Simulation summary

PtAlF7 [P21/c] by r2SCAN+rVV10 → heat of formation -2.5 eV per atom
Ba2Cu2Se2S [C2/m] by r2SCAN+rVV10 → Cu–S nearest-neighbor distance 2.35 Å, Cu–Se nearest-neighbor distance 2.52 Å, Ba–S nearest-neighbor distance 2.99 Å
Tutton salt Tl2Co(SeO4)2·6H2O by r2SCAN+U → electron band mass 2.70 m_e
Fe5Ge2 [P63cm] by r²SCAN → calculated energy band gap 0.0 eV
Li2Be2PSb [P4mm] by GGA-PBEsol (remark: doubtful) → total (electronic + ionic) dielectric constant 17
Ca2Ge2Bi [P4/mbm] by r2SCAN+rVV10 → bare plasma frequency ωpl 3.79 eV, rms electron group velocity at EF 8.33 ×10⁵ m/s, resistivity–mean free path product (ρλ) 29.5 ×10⁻¹⁶ Ω m², minimum plasma frequency 3.49 eV, ωp,max 4.34 eV, ρ × λ (best axis) 20.0 ×10⁻¹⁶ Ω m²
CsNaTe [P4/nmm], antimony-on-tellurium substitution (Sb_Te) by HSE → (+2/+1) thermodynamic transition level above the valence band edge 0.02 eV, (+2/+1) thermodynamic transition level below the conduction band edge 2.87 eV, (+1/0) thermodynamic transition level above the valence band edge 0.42 eV, (+1/0) thermodynamic transition level below the conduction band edge 2.48 eV, (0/-1) thermodynamic transition level above the valence band edge 1.42 eV, (0/-1) thermodynamic transition level below the conduction band edge 1.47 eV
MgCdHg2S4 [R3m] by mBJ → calculated min. direct gap 1.389 eV
HoMo6Se8 [R-3] by r²SCAN → mean Ho Bader volume 16.9 Å^3, mean Mo Bader volume 14.2 Å^3, mean Se Bader volume 25.7 Å^3
α-Zn2V2O7 [C2/c], V on Zn's site by r2SCAN with HSE06 band edges → zero-phonon transition energy for hole capture by the q = +1 defect 2.05 eV, Franck–Condon shift for hole capture at charge +1 0.62 eV, ⟨ħω⟩ (h⁺ capture, initial q = +1) 96 meV, lower bound on the electron–phonon coupling strength (Huang–Rhys S) for hole capture at defect charge +1 6.4, vertical emission energy for radiative hole capture by the +1 state 1.43 eV
In3SnO6 [R-3], (0001) surface by r²SCAN → specific surface energy 0.5 J m⁻²
C9H14AgN5S3 [P63/m] by r2SCAN+rVV10 → bulk modulus divided by modulus of rigidity 2.38, speed of sound (longitudinal) 4.29 km/s, S-wave velocity VS 2.23 km/s, Debye sound velocity vD 2.49 km/s, characteristic Debye temperature Θ 347 K, amorphous limit of the lattice thermal conductivity 1.1 W/m-K